| Formula | Space group | Theory | Remark | Result | observed |
|---|---|---|---|---|---|
| FeIn(AsO4)2 | I-4m2 | r²SCAN+U | - | Neel temperature 47 K; mean field temperature 80 K; Curie Weiss temperature -78 K; magnon bandwidth 8.6 meV; fastest magnon speed 5.9 km/s; slowest magnon speed 1.3 km/s | - |
| Cs3Mn2Br7 | I4/mmm | r²SCAN+U+rVV10 | - | Neel temperature 42 K; mean field temperature 86 K; Curie Weiss temperature -118 K; magnon bandwidth 8.8 meV; fastest magnon speed 4.8 km/s | - |
| C3H4FeO5 | No. 7 | r²SCAN+U+rVV10 | - | Neel temperature 13 K; mean field temperature 32 K; Curie Weiss temperature -30 K; magnon bandwidth 4.2 meV; fastest magnon speed 2.3 km/s | - |
| Ca2CoPoO6 | No. 14 | r²SCAN+U | - | Neel temperature 25 K; mean field temperature 38 K; Curie Weiss temperature -32 K; magnon bandwidth 9.5 meV; fastest magnon speed 4.9 km/s | - |
| VNiCuZn | No. 99 | r2SCAN | The state that began with all its spins parallel has lost its moments, and lies 44 meV per spin above this order in r2SCAN, which is far less than parallel spins do in the model. So its spins don't follow the model, and none of these values can be relied on | Neel temperature 252 K; mean field temperature 355 K; Curie Weiss temperature -338 K; magnon bandwidth 139 meV | - |
| LiNi(SO4)F (lithium nickel fluorosulfate) | No. 2 | r²SCAN+U | - | Neel temperature 12 K; mean field temperature 30 K; Curie Weiss temperature -26 K; magnon bandwidth 8.6 meV; fastest magnon speed 3.4 km/s; slowest magnon speed 0.37 km/s | - |
| CrBe2 Laves phase | - | r2SCAN | With all its spins parallel, the crystal lies 369 meV per spin above this order in r2SCAN, which is far less than in the model. So its spins don't follow the model, and none of these values can be relied on; may be wrong, to judge by measurements | Neel temperature 3130 K; mean field temperature 4460 K; Curie Weiss temperature -4000 K; magnon bandwidth 920 meV; fastest magnon speed 250 km/s | - |
| NiFeF4 | Pnc2 | r²SCAN+U | - | Neel temperature 51 K; mean field temperature 68 K; Curie Weiss temperature -63 K; magnon bandwidth 17 meV; fastest magnon speed 3.8 km/s; slowest magnon speed 2.9 km/s | - |
| GaCrWO6 | No. 102 | r²SCAN+U | - | Neel temperature 5.6 K; mean field temperature 8.2 K; Curie Weiss temperature -16 K; magnon bandwidth 1.6 meV; fastest magnon speed 0.76 km/s | - |
| SrRu2O6 | No. 193 | r2SCAN | - | Neel temperature 323 K; mean field temperature 792 K; Curie Weiss temperature -899 K; magnon bandwidth 166 meV | SrRu2O6 (P-31m): Néel temperature = 560 K |
| ZnMnSnO4 | No. 91 | r²SCAN+U | - | Neel temperature 27 K; mean field temperature 50 K; Curie Weiss temperature -66 K; magnon bandwidth 5.0 meV; fastest magnon speed 1.6 km/s | - |
| ScNbFe2 | No. 225 | r2SCAN | - | Neel temperature 539 K; mean field temperature 722 K; magnon bandwidth 417 meV; fastest magnon speed 78 km/s; slowest magnon speed 58 km/s | - |
| Co2Sc2O7 | No. 88 | r²SCAN+U | - | Neel temperature 5.0 K; mean field temperature 22 K; Curie Weiss temperature -62 K; magnon bandwidth 20 meV; fastest magnon speed 7.9 km/s | - |
| Ni7(TeO3)6Cl2 | No. 148 | r²SCAN+U | - | Neel temperature 15 K; mean field temperature 22 K; Curie Weiss temperature 3.1 K; magnon bandwidth 8.9 meV; fastest magnon speed 1.8 km/s; slowest magnon speed 1.4 km/s | - |
| CsMgMnBr5 | No. 15 | r²SCAN+U+rVV10 | - | Neel temperature 2.3 K; mean field temperature 3.1 K; Curie Weiss temperature -3.1 K; magnon bandwidth 0.32 meV; fastest magnon speed 0.25 km/s; slowest magnon speed 0.13 km/s | - |
| Mg2NiWO6 | R3 | r²SCAN+U | - | Neel temperature 13 K; mean field temperature 15 K; Curie Weiss temperature -14 K; magnon bandwidth 3.9 meV; fastest magnon speed 2.7 km/s; slowest magnon speed 1.8 km/s | - |